DFT results

r2SCAN run on Ca9O2F14 (P-3) finished: Ca root mean square displacement (1D RMSD) at 298 K = 0.085 angstrom, O root mean square displacement (1D RMSD) at 298 K = 0.084 angstrom, F root mean square displacement (1D RMSD) at 298 K = 0.105 angstrom
r²SCAN+rVV10 run on Cs6CdCl8 (Fm-3m) finished: calculated electronic band gap = 4.43 eV
r²SCAN with HSE06 band edges run on cubic Sn2Ag3Ge3P6 (I-43m), Ge-site vacancy (VGe), under the most favorable growth conditions for the defect (remark: further charges may be stable) finished: defect formation energy at mid-gap = 1.06 eV
r2SCAN run on orthorhombic Zr2O3 (Pnma) finished: electron effective mass along b = 0.24 m₀, me* along c = 0.78 m₀, electron m* (∥ a) = 2.0 m₀
r2SCAN run on triclinic Fe2N (P-1) finished: average QTAIM atomic volume of Fe = 10.5 Å³, average QTAIM atomic volume of N = 9.6 Å³
r²SCAN+rVV10 run on amorphous Hf74Ta18Ge8 oxide (remark: a learned potential made the glass) finished: mass density = 8.669 g cm⁻³, modulus of elasticity = 131.597 GPa, average cation CN = 6.148, average bond length d_avg = 2.066 angstrom, formation energy relative to the pure elements = -3.434 eV per atom
optB88-vdW run on YIr6Ge3Si (P-6m2), neutral Ir vacancy (12-fold site), 33-atom cell, from the pure elements (remark: doubtful: it includes the strain energy of another functional's geometry) finished: formation enthalpy = 0.65 eV
r2SCAN run on tetragonal Ir2Ni2Y2P3 (I-4m2) finished: unscreened Drude plasma frequency ħω_p = 2.74 eV, minimum unscreened plasma energy over polarizations = 1.42 eV, position of the lowest plasmon resonance = 19.65 eV, total solar absorptance of an opaque surface = 51 %, luminous transmittance T_lum for a 10 nm thin film = 27 %, hyperbolic bandwidth = 0.00 eV
r²SCAN+rVV10 run on NiCoSe2 (P-4m2) finished: Ni 3d electron count per atom (filled states) = 8.8, Ni 3d-band center vs. EF (occupied states) = -2.27 eV, Co 3d electron count per atom (filled states) = 7.7, Co 3d-band center vs. EF (occupied states) = -2.99 eV, Se 4p electron count per atom (filled states) = 4.5, Se 4p-band center vs. EF (occupied states) = -4.35 eV
r2SCAN run on monoclinic Co2VNbGe2 (Pm) finished: convex hull distance ΔE_hull = 15 meV per atom, cohesive energy = 5.15 eV per atom, ρ = 7.80 g cm⁻³
r²SCAN with spin–orbit coupling run on hexagonal PdPrP (P6_3/mmc) (remark: The undoped crystal's own electrons and holes change the coefficient by 10 μV/K or more up to 10²¹ per cm³ at 300 K, up to 10²¹ at 600 K and up to 10²¹ at 900 K, and the second set's often at heavier doping and lower temperature too. Those values, of which some even have their sign reversed, hang on the overlap, and on giving electrons and holes the same relaxation time. r2SCAN can close a real gap. In the DFT code and without spin-orbit coupling, HSE06 gives these bands no gap) finished: Seebeck tensor component Saa at 300 K without doping = -2 uV/K, Seebeck tensor component Saa at 600 K without doping = -4 uV/K, Seebeck tensor component Saa at 900 K without doping = -4 uV/K, Seebeck coefficient along c at zero doping and T = 300 K = -24 uV/K, Seebeck coefficient along c at zero doping and T = 600 K = -61 uV/K, Seebeck coefficient along c at zero doping and T = 900 K = -90 uV/K
r2SCAN run on tetragonal PtRh2Fe (I-4m2) finished: μ0M = 0.90 T, spin polarization P at the Fermi energy = 23 %
PBE0 run on m-HfO2, Lu–Ba defect pair (LuHf–BaHf) (remark: the host may rearrange around Ba_Hf–Lu_Hf(-1)) finished: (1-/3-) thermodynamic transition level above the valence band edge = 2.27 eV
r²SCAN with spin–orbit coupling run on monoclinic YAs3O9 (Cc), electrons finished: Seebeck coefficient (1e+18 cm⁻³ doping, 600 K) = -525 uV/K, Seebeck coefficient (1e+19 cm⁻³ doping, 600 K) = -328 uV/K, Seebeck coefficient (1e+20 cm⁻³ doping, 600 K) = -149 uV/K
r2SCAN run on orthorhombic BeGeAsP (I2_12_12_1) (remark: signs depend on the cell's orientation) finished: purely electronic Pockels coefficient r63 = 1.49 pm/V, purely electronic Pockels coefficient r41 = 1.50 pm/V, purely electronic Pockels coefficient r52 = 1.50 pm/V
r²SCAN+U run on orthorhombic WVO4 (Pna2_1) finished: E_VBM − E_VBM(opposite spin) = 2.78 eV, opposite-spin conduction band edge above the CBM = 0.74 eV
r2SCAN run on orthorhombic GaBiO3 (Pcca), biaxial ε∥ = +1.5%, (010) plane (remark: without LO-TO splitting) finished: highest Γ-point phonon frequency = 732 cm-1
r²SCAN+rVV10 run on tetragonal CuGaSe2(110) on cubic GaP(110) finished: work of separation (WoS) = 1.56 J/m2, distance between the closest film and substrate atoms = 2.20 angstrom, interface dipole potential step = 0.00 eV
r²SCAN with spin–orbit coupling run on rock-salt ZrC (Fm-3m), electrons (remark: The undoped crystal's own electrons and holes change the coefficient by 10 μV/K or more up to 10²¹ per cm³ at 300 K, up to 10²¹ at 600 K and up to 10²¹ at 900 K, and the second set's often at heavier doping and lower temperature too. Those values hang on the overlap, and on giving electrons and holes the same relaxation time. r2SCAN can close a real gap. HSE06 gives these bands no gap) finished: maximum power factor divided by relaxation time at 300 K = 2.8 ×10¹⁰ W/(m K² s), maximum power factor divided by relaxation time at 600 K = 9.1 ×10¹⁰ W/(m K² s), maximum power factor divided by relaxation time at 900 K = 15 ×10¹⁰ W/(m K² s)
r²SCAN+rVV10 run on monoclinic Bi2PdRhSr (P2_1/m) finished: Rh 4d electron count per atom (filled states) = 8.6, Rh 4d-band center vs. EF (occupied states) = -2.19 eV, Pd 4d electron count per atom (filled states) = 9.4, Pd 4d-band center vs. EF (occupied states) = -3.12 eV, Bi 6s electron count per atom (filled states) = 1.8, Bi 6s-band center vs. EF (occupied states) = -11.38 eV
r2SCAN run on orthorhombic MoTa7 (Cmmm) finished: C44 = 64.2 GPa, C55 = 62.0 GPa, C66 = 68.9 GPa
r2SCAN run on tetragonal Sn2Pd2Rh4B (I4/mmm) finished: ρ = 11 g cm⁻³
r2SCAN run on Hf4Ge2CN (P-3m1) finished: Hf 5d electron count per atom (filled states) = 2.9, Hf 5d-band center vs. EF (occupied states) = -3.37 eV, Ge 4s electron count per atom (filled states) = 1.4, Ge 4s-band center vs. EF (occupied states) = -9.01 eV, Ge 4p electron count per atom (filled states) = 2.8, Ge 4p-band center vs. EF (occupied states) = -3.25 eV
r2SCAN run on tetragonal ZnNb3Ti (P4mm) finished: maximum local magnetic moment = 0.57 μ_B, μ0M = 0.00 T, absolute DOS spin polarization at EF = 0.00 %, E(lowest non-FM order) − E(FM) = -10.9 meV per magnetic atom
r2SCAN run on antifluorite Be2C (1 1 1) surface, Be-terminated, with C beneath finished: calculated surface gap = 1.53 eV
r²SCAN+rVV10 run on K8SnSb4 (Fd-3m) finished: compression modulus = 16 GPa
PBEsol run on MgHg2ZnSe4 (R3m) finished: wavenumber of the lowest-lying optical phonon at the Brillouin zone centre (negative if imaginary) = 19.79 cm-1
r²SCAN+U+rVV10 run on orthorhombic MoN2F5 (Immm) finished: magnitude of the N quadrupole coupling constant = 5.65 MHz, highest NQR transition frequency for N = 4.26 MHz
r2SCAN run on hexagonal Al2MnSi (0001) surface (P6_3/mmc) finished: electron work function = 3.70 eV
WC run on orthorhombic ZnAu3 (Immm), cell parameters taken from Au3Al finished: mean density of states in a window of roughly ±0.2 eV centred on EF = 0.253 states/eV per atom, average electron speed at the Fermi level = 10.97 10⁵ m/s
HSE06 with spin-orbit coupling where it matters, at 300 K run on tetragonal In2CdGeN4 (I-42m) finished: density of states effective mass of holes calculated with the HSE06 hybrid functional = 1.13 m₀
r2SCAN run on tetragonal InRhMg2Ba (P4/mmm) finished: Fermi-level DOS projected onto Ba 5d orbitals (per eV per Ba atom) = 1.09, Fermi-level DOS projected onto Rh 4d orbitals (per eV per Rh atom) = 0.44, Fermi-level DOS projected onto In 5s orbitals (per eV per In atom) = 0.012, Fermi-level DOS projected onto In 5p orbitals (per eV per In atom) = 0.53